First-principles data

EuPtSb (space group Pnma)
functional: r²SCAN
shear modulus G: 43.4 GPa
Young modulus: 112 GPa
Poisson's ratio ν: 0.29
ρ: 11.1 g/cm^3
hydrostatic bulk modulus: 89.2 GPa
Ranganathan–Ostoja-Starzewski anisotropy index: 0.20